Calculations on TlCdFBr₂ [P2₁/m] with LDA yield a volume of the unit cell (Z = 2) of 255.2 Å³ and a volume per atom of 25.52 Å³.
With r2SCAN, we obtain for YO(OH) [I4/m] a volume of the unit cell of 483.2 Å³, a number of formula units Z of 8 and a volume per atom of 15.10 Å³.
Calculations on Ag₂₄Mg₇TiF₄₈ [P1̄] with r2SCAN yield a volume of the unit cell of 1064 Å³ and a number of formula units Z of 1.
With r2SCAN, we obtain for Sr₂TiOsO₆ [Fm3̄m] a volume of the unit cell (Z = 4) of 482.4 Å³.
Calculations on ScGa₂AlN₄ [P4̄2m] with PBE yield a volume of the unit cell (8 atoms) of 97.37 Å³.
Calculations on InCdVBr6 [P312] with HISS yield a volume of the unit cell of 260.9 Å³ and a number of formula units Z of 1.
With LDA+SOC, we obtain for Y2S3 [P-3m1] a volume of the unit cell (5 atoms) of 109.8 Å³.
With PBE, we obtain for TiHf₂NbSi₄ [Pmmm] a volume of the unit cell of 131.8 Å³ and a number of atoms in the cell of 8.